K2UCl4F2 (P-1, No. 2); r²SCAN+U; nearest-neighbour bond length d(U–F): 2.09 Å; nearest-neighbour bond length d(U–Cl): 2.68 Å; nearest-neighbour bond length d(K–F): 2.76 Å
Ti3Bi (Pm-3n); r2SCAN meta-GGA; nearest-neighbour spacing d(Ti–Ti): 2.66 Å; nearest-neighbour bond length d(Ti–Bi): 2.97 Å
Sr4SbPO (I4mm); r²SCAN+rVV10; nearest-neighbour bond length d(Sr–O): 2.44 Å; nearest-neighbour bond length d(Sr–P): 3.05 Å; nearest-neighbour bond length d(Sr–Sb): 3.31 Å
Rb3Ho2YS6 (C2/m); r²SCAN+rVV10; nearest-neighbour bond length d(Ho–S): 2.75 Å; nearest-neighbour bond length d(Y–S): 2.76 Å; nearest-neighbour bond length d(Rb–S): 3.29 Å
Ti3Mo2 (R-3m); r2SCAN meta-GGA; nearest-neighbour spacing d(Mo–Mo): 2.53 Å; nearest-neighbour bond length d(Ti–Mo): 2.67 Å
Sr3SiO (Imma, No. 74); r²SCAN+rVV10; nearest-neighbour bond length d(Sr–O): 2.53 Å; nearest-neighbour bond length d(Sr–Si): 3.17 Å
LiIn2VCl6 (R-3m, No. 166); r²SCAN+U; nearest-neighbour bond length d(V–Cl): 2.39 Å; nearest-neighbour bond length d(Li–Cl): 2.54 Å; nearest-neighbour bond length d(In–Cl): 3.40 Å
V4Mo3Fe (P4/mmm); r2SCAN meta-GGA; nearest-neighbour bond length d(V–Fe): 2.59 Å; nearest-neighbour bond length d(V–Mo): 2.62 Å